Crystal	Space group	Functional	Remark	Result
tetragonal Ag2CdSiO4	I-4	r2SCAN meta-GGA	-	magnetic moment 0.00 μB/formula unit
monoclinic Fe2Ru3Co4Ni	Pm	TM	another spin order may be lower	total spin moment per formula unit 11.38 μB
orthorhombic In2AlN2	Pmc21	r2SCAN meta-GGA	-	net magnetic moment 0.00 μB per formula unit
rhombohedral CaSiF6	R-3	r2SCAN meta-GGA	-	magnetic moment 0.00 μB/formula unit
hexagonal Ba3MnN3	P63/m	r2SCAN+rVV10	-	magnetic moment 0.00 μB per formula unit
Gd2Nb2O7	Fd-3m	r2SCAN meta-GGA	the magnetic order is undecided	total spin moment 0.00 μB per formula unit
ScZnGa	P63mc	r2SCAN meta-GGA	-	net magnetic moment 0.00 μB/formula unit
monoclinic Li3OsO4	C2/m	r2SCAN+D3(BJ)	not the ground state	magnetic moment 2.30 μB per formula unit
NaPaIr2	Fm-3m	r2SCAN meta-GGA	-	total spin moment 0.00 μB/formula unit
rhombohedral Hg3SiF6	R-3	optB86b-vdW	-	total spin moment 0.00 μB/formula unit
monoclinic LiMnSi2O6	P21/c	r2SCAN+U	-	net magnetic moment 0.00 μB/formula unit
In2CrAlO6	R3	HSE06 hybrid DFT	-	total magnetization per formula unit 3.0 μ_B
trigonal Fe5Ge	P-3m1	GGA-PBEsol	-	net magnetic moment 9.98 μB/formula unit
wolframite-type NiWO4	-	r2SCAN+rVV10	-	magnetic moment 0.00 μB per formula unit
orthorhombic NaCuCo2F8	Cmmm	r2SCAN+U	-	total magnetic moment 4.65 μB per formula unit
cubic TaNiSi	F-43m	r2SCAN meta-GGA	-	magnetic moment 0.00 μB/formula unit